{"formula": "rutile hafnia", "case": "point defect Hfᵢ", "xc": "r²SCAN with HSE06 band edges", "remark": "further charges may be stable", "transition level above valence band (+4/+3) [eV]": 3.81, "transition level below conduction band (+4/+3) [eV]": 1.83, "transition level above valence band (+3/+2) [eV]": 3.92, "transition level below conduction band (+3/+2) [eV]": 1.72, "transition level above valence band (+2/+1) [eV]": 4.64, "transition level below conduction band (+2/+1) [eV]": 1.00}
{"formula": "zinc-blende GaAs", "sg": "F-43m", "case": "Te on As's site next to a vacancy of As", "xc": "HSE", "remark": "the host may rearrange around Te_As–v_As(0); Te_As–v_As can rearrange into a lower defect", "transition level above valence band (+2/0) [eV]": 0.51, "transition level below conduction band (+2/0) [eV]": 0.84}
{"formula": "ordered W₀.₈₇₅Mo₀.₁₂₅Se₂", "sg": "P-6m2", "case": "point defect Wᵢ", "xc": "r²SCAN+rVV10 with HSE06 band edges", "transition level above valence band (-1/-2) [eV]": 1.22, "transition level below conduction band (-1/-2) [eV]": 0.26}
{"formula": "BaZnCO₃F₂", "sg": "P6₃/m", "case": "point defect V_Ba", "xc": "r²SCAN with HSE06 band edges", "transition level above valence band (-1/-2) [eV]": 1.70, "transition level below conduction band (-1/-2) [eV]": 5.45}
{"formula": "ScTbRb₂Te₄", "sg": "P2/m", "case": "point defect Mg_Tb", "xc": "r²SCAN+rVV10 with HSE06 band edges", "remark": "further charges may be stable; 4f levels left out", "transition level above valence band (0/-1) [eV]": 0.12, "transition level below conduction band (0/-1) [eV]": 1.60}
{"formula": "Ca4Si2O7F2", "sg": "P21/c", "case": "Ca vacancy, site 4e at 0.33 0.14 0.92", "xc": "r²SCAN with HSE06 band edges", "remark": "further charges may be stable", "transition level above valence band (-1/-2) [eV]": 2.40, "transition level below conduction band (-1/-2) [eV]": 4.05}
{"formula": "Ba₄B₂ON₄", "sg": "Cmce", "case": "point defect N_O", "xc": "HSE", "transition level above valence band (+1/0) [eV]": 0.58, "transition level below conduction band (+1/0) [eV]": 3.42, "transition level above valence band (0/-1) [eV]": 1.78, "transition level below conduction band (0/-1) [eV]": 2.22}